Simulation summary

Formula; Symmetry; Method; Result
zinc-blende gallium monophosphide; F-43m; DFT (LDA); unit cell volume (8 atoms) 157.7 Å³
Pd8CuIn2; C2/m; SevenNet-l3i5 (machine-learned potential); "unit cell volume 354.8 Å³; number of atoms in the cell 22"